DFT results

rhombohedral La2Te2S (No. 166), +1.5% equibiaxial strain in (0001)
functional: HSE06+D3
calculated smallest direct gap: 1.989 eV
hole mass (harmonic mean over directions): 1.217 m_e
energy relative to the unstrained cell: 2.890 meV/atom
mean in-plane stress, positive in tension: 0.842 GPa

tetragonal SnMgP2 (No. 122), O atom occupying a P lattice site
functional: r²SCAN with HSE06 band edges
zero phonon line (hole capture at charge -1): 1.22 eV
relaxation energy (hole capture at charge -1): 0.38 eV
mean phonon energy (hole capture at charge -1): 28 meV
lower bound on the Huang Rhys factor (hole capture at charge -1): 13.5
classical barrier to nonradiative capture (hole capture at charge -1): 0.47 eV
emission peak if radiative (hole capture at charge -1): 0.84 eV

NiPt6Zn5 (Immm)
functional: DFT-r2SCAN
states at the Fermi level: 0.33 per eV per atom

cubic CuIrNi6 (No. 225)
functional: DFT-r2SCAN
energy of formation: 0.02 eV per atom

Sr3CaN2F2 (R-3m)
functional: DFT-r2SCAN
mean electron mass: 0.40 electron masses

rhombohedral Al9Ni3La (No. 155)
functional: DFT-r2SCAN
states at the Fermi level per eV per atom of its element (La 5d): 0.52
states at the Fermi level per eV per atom of its element (La 4f): 0.042
states at the Fermi level per eV per atom of its element (Ni 3d): 0.18
states at the Fermi level per eV per atom of its element (Al 3p): 0.14

triclinic C10H16N6O4S (No. 2)
functional: r²SCAN+rVV10
distance to the next valence band: 0.46 eV

orthorhombic BPS4 (No. 16)
functional: r²SCAN+rVV10
mean Bader basin volume (B): 3.8 Å³
mean Bader basin volume (P): 10.7 Å³
mean Bader basin volume (S): 28.3 Å³